r2SCAN+rVV10 gives Hg3Sb2S6 [No. 12] a unit cell volume of 583.0 Å³, a number of formula units Z of 2 and a volume per atom of 26.50 Å³. r2SCAN meta-GGA predicts that Ba2TaSbO6 [No. 225] has a cell volume V of 619.2 Å³ and a number of formula units Z of 4.